Calculations on La₃YIn₂ (Pmc2₁) with DFT-r2SCAN yield a formation energy of -0.48 eV/atom.